formula & space group & method & result \\
\hline
AgVAsO$_6$ & C2/c, No. 15 & r²SCAN & unit-cell volume 402.8 Å³; number of atoms in the cell 36 \\
Fe2P-type dinickel phosphide & - & r²SCAN & cell volume V (9 atoms) 98.01 Å³ \\
Pt$_2$NiGe & Fmmm, No. 69 & HSE06 & volume of the conventional unit cell (32 atoms) 439.5 Å³ \\
Ti3MoCo8 & R3m & PET-OMat-S (machine-learned potential) & volume of the unit cell (hexagonal axes) 437.1 Å³; number of formula units Z 3; volume per atom 12.14 Å³ \\